Calculated properties

[r²SCAN] Sc2GeTe4 [#12]: hole polaron coupling constant α = 0.92, dimensionless Fröhlich coupling strength for conduction electrons = 0.69
[r²SCAN] Ga4As3P [#215]: hole polaron coupling constant α = 0.16, dimensionless Fröhlich coupling strength for conduction electrons = 0.070
[r²SCAN] BeCdSn2P4 [I-4]: hole polaron coupling constant α = 0.20, dimensionless Fröhlich coupling strength for conduction electrons = 0.18
[r²SCAN] Ga2Cu2Te3Se [#5]: hole polaron coupling constant α = 0.18, dimensionless Fröhlich coupling strength for conduction electrons = 0.087